First-principles data

Compound, Space group, System, Theory, Remark, Specific surface energy [J m-2]
TiCoSn, "Pnma, no. 62", "(010) surface plane, slab thickness = 8.1 Å", r2SCAN+rVV10, -, 2.05
FeCoNi3, I4mm, "(110) surface, 5.2 Å film", HISS, doubtful: it includes the strain energy of another functional's geometry, 0.89
Hf₇ZrO₁₆, "P-1, no. 2", (-311) surface plane, r2SCAN, -, 1.45
LaGaOSe₂, "Pca2₁, no. 29", "(100) surface plane, terminated by half a layer of O, with Ga beneath", r2SCAN, -, 0.65
MgZnSe₂, "Pmn2₁, no. 31", "(100) surface plane, MgZnSe₂-terminated, with MgZnSe₂ beneath", r2SCAN+rVV10, -, 0.53
YScAl₂, "P4/mmm, no. 123", "(102) surface plane, Al-terminated, with YSc beneath", r2SCAN, -, 1.14
Mg₂RuPtIn₂, "P4₂/nnm, no. 134", (100) surface plane, r2SCAN, -, 1.35
V₅Sn, "Cmmm, no. 65", "(100) surface plane, slab thickness = 8.7 Å", PET-OMAD-S (machine-learned potential), -, 2.13
NiAl₆TiO₁₂, "P-1, no. 2", (110) surface plane, r2SCAN, -, 1.69
V₃W₂Mo₃, "Immm, no. 71", "(010) surface plane, slab thickness = 10.9 Å", PBEsol, -, 3.18
Co₂OsGe₂As₄, "P2₁/c, no. 14", "(011) surface plane, without spin polarization", r2SCAN, -, 1.30
Na₂N₂F, "R-3m, no. 166", (10-11) surface plane, r2SCAN+rVV10, -, 0.51
Ce₄NS₃Cl₃, "Cmc2₁, no. 36", "(110) surface plane, S-terminated, with 2 Cl beneath", r2SCAN, -, 0.33
Y₂Mg₇, "R3m, no. 160", (0001) surface plane, r2SCAN, -, 0.76
Zn₂HfTiN₄, "Pc, no. 7", (001) surface plane, r2SCAN, -, 1.80
Sc₆FeSe₂, "P-62m, no. 189", "(10-10) surface plane, slab thickness = 6.3 Å", LDA, doubtful: it includes the strain energy of another functional's geometry, 0.96
VMo₂, "I4/mmm, no. 139", "(001) surface plane, slab thickness = 4.6 Å", PBEsol, -, 3.80
chalcopyrite AgInS₂, "I-42d, no. 122", (110) surface plane, r2SCAN+rVV10, -, 0.56
Y2In, P63/mmc, "(0001) surface, ending in Y over Y2In2", r2SCAN, -, 1.18
CrB-type WB, -, "(111) surface plane, B-terminated, with W beneath", r2SCAN, -, 2.32
MnFe₄Ga, "P-1, no. 2", (100) surface plane, r2SCAN, -, 2.00
TiFePd₆, "P4/mmm, no. 123", (111) surface plane, r2SCAN+rVV10, -, 2.26
BaSrCaWO6, Cm, (010) surface, r2SCAN+rVV10, -, 1.32
CaRh₃B₂, "P6/mmm, no. 191", (10-11) surface plane, r2SCAN, -, 1.85